Within DFT (r2SCAN), filled skutterudite NdPt4Ge12 is found to have a volume-normalised absorption cross-section of a small spherical particle in water over 400–700 nm of 12 μm²/μm³ and a volume-normalised absorption cross-section of a small spherical particle in water over 700–1350 nm of 6.1 μm²/μm³.

Within DFT (r2SCAN), the calcium hafnium zirconium nitride CaHf2Zr3N6 in C2/m is found to have an elastic tensor component C44 of 199 GPa, an elastic tensor component C55 of 161 GPa, an elastic tensor component C66 of 155 GPa, an elastic tensor component C15 of 22.5 GPa, an elastic tensor component C25 of -13.7 GPa and an elastic tensor component C35 of -7.1 GPa.

CaScAlSiO6 in P2_1/c (evaluated at temperature T = 300 K) was studied in DFT (r2SCAN), where its κL ∥ a (within one 100 nm grain) equals 5.5 W m⁻¹ K⁻¹, its grain-interior phonon thermal conductivity parallel to b at 100 nm grain size equals 3.5 W m⁻¹ K⁻¹ and its lattice thermal conductivity κL of an individual 100 nm crystallite along the c axis equals 4.0 W m⁻¹ K⁻¹.

Within hybrid DFT (HSE06), AcAlRuO6 in P-31c is found to have a computed band gap Eg of 1.50 eV.

Within diffusion Monte Carlo on cohesion (with LDA's fixed nodes, against r2SCAN), antifluorite Be2C is found to have a cohesive energy correction ΔE_coh from diffusion quantum Monte Carlo of -0.30 eV atom⁻¹.

Within DFT (r2SCAN), MgFeIr2 in P4/mmm is found to have a maximum local magnetic moment of 3.41 μB, a Js of 0.88 T, an absolute spin polarisation at the Fermi level of 60 % and an E(lowest non-FM order) − E(FM) of 9 meV per magnetic atom.

Within r2SCAN+U, the zinc nickel platinum oxide ZnNiPtO4 in Imma is found to have a hole effective mass along the a axis of 0.84 m₀ and a mh* (∥ c) of 19 m₀.

Within DFT (r2SCAN), the indium tin oxide In2SnO5 in Cmcm (evaluated at temperature T = 300 K) is found to have a phonon frequency below which 50% of the heat is carried of 61 1/cm and a phonon frequency below which 90% of the heat is carried of 186 1/cm.

A Nb substitutional on Ag (Nb_Ag) in Ag3Cu3P2S8 in P1 was studied in r2SCAN, against HSE06's band edges, where its defect donor level below the conduction band edge equals 1.30 eV, its acceptor transition level relative to the valence band maximum equals 1.52 eV and its depth of the deepest CTL from the closest band edge equals 1.03 eV.

Within DFT (r2SCAN), the Ba-Cu-Au-In compound Ba2CuAu6In in C2/m is found to have an unsigned quadrupole coupling constant (QCC) of Cu of 19.9 MHz, a Cu NQR frequency ν_NQR (highest line) of 10.5 MHz, an EFG Vzz (In) of 10.4 ×10²¹ V/m², an asymmetry parameter of the electric field gradient at In of 0.74, an unsigned quadrupole coupling constant (QCC) of In of 194 MHz and an In NQR frequency ν_NQR (highest line) of 30.8 MHz.

Within r2SCAN+rVV10, Sr2NiPt in R3m is found to have a shear modulus μ of 13.9 GPa, a Young's modulus of 36.4 GPa, a Poisson's ratio ν of 0.31, a mass density of 5.87 g/cm³, a hydrostatic bulk modulus of 28.7 GPa and a Ranganathan–Ostoja-Starzewski anisotropy index of 5.3.

Within DFT (r2SCAN), the V-Ni-Rh compound V2Ni3Rh3 in Pmmm is found to have a volume-normalised absorption cross-section of a small spherical particle in water over 400–700 nm of 6.9 μm²/μm³ and a volume-normalised absorption cross-section of a small spherical particle in water over 700–1350 nm of 2.0 μm²/μm³.

Within r2SCAN+U and HSE06, BaTb2NiO5 in Immm is found to have an optical permittivity ε_opt of 4.15, a lattice contribution to the static dielectric constant of 17.9, a refractive index (RI) of 2.04, a refractive index anisotropy (Δn) of 0.037, an optical reflectivity at photon energies below Eg of 0.117 and an αel of 15.2 Å³ per formula unit.

Within hybrid DFT (HSE06), the magnesium mercury zinc oxide MgHg2ZnO4 in Cm is found to have a computed band gap Eg of 0.64 eV.

Within DFT (r2SCAN), SrMg4Ir2 in P42/mnm is found to have a computed Eg (with SOC) of 0.00 eV.

Nb4SiTe4 in Pbam was studied in DFT-PBEsol, where its formation energy from the elements equals -0.64 eV atom⁻¹.

Within PET-OMat-S (machine-learned potential), the samarium osmium germanide SmOsGe3 in I4mm is found to have a bulk modulus B of 101 GPa.

Within HSE06 + spin-orbit coupling, the zinc indium fluoride ZnInF3 in Cmcm is found to have an electrical conductivity per relaxation time σ/τ of the undoped material at 600 K of 0.11 ×10¹⁸ per Ω m s and an electrical conductivity per relaxation time σ/τ of the undoped material at 900 K of 1.6 ×10¹⁸ per Ω m s.

the strontium palladium indium arsenide Sr2Pd4InAs3 in P-4m2 was studied in DFT (r2SCAN), where its volume per atom equals 20.6 Å³/atom.

Li6SeBr2Cl2 in C2/m was studied in DFT (r2SCAN), where its energy above hull (E_hull) equals 74 meV/atom, its cohesive energy equals 3.27 eV atom⁻¹ and its mass density equals 2.28 g/cm³.

the V-Ni-Rh compound V3Ni2Rh3 in Pmmm was studied in DFT (r2SCAN), where its volume per atom equals 12.6 Å³/atom.

Within r2SCAN+rVV10, Ba4PbCl10 in R-3m is found to have a computed smallest direct band-gap energy Eg,dir of 4.94 eV and a computed Eg (with SOC) of 3.86 eV.

the La-Sc-Au-Ga compound La2ScAu3Ga4 in P-4m2 was studied in DFT (r2SCAN), where its orbital-resolved DOS at EF for La 5d (eV⁻¹ per La atom) equals 0.65, its orbital-resolved DOS at EF for La 4f (eV⁻¹ per La atom) equals 0.10, its orbital-resolved DOS at EF for Sc 3d (eV⁻¹ per Sc atom) equals 0.90, its orbital-resolved DOS at EF for Au 5d (eV⁻¹ per Au atom) equals 0.11, its orbital-resolved DOS at EF for Ga 4s (eV⁻¹ per Ga atom) equals 0.030 and its orbital-resolved DOS at EF for Ga 4p (eV⁻¹ per Ga atom) equals 0.51.

Within DFT (r2SCAN), CaCo5P3 in Cmcm is found to have a net magnetic moment μ of 0.00 μ_B/atom.